Within r2SCAN+rVV10, Sr₂AuHg [Fm3̄m] is found to have an energy release (−ΔE) on reactive uptake of N₂ of 1.87 eV per molecule.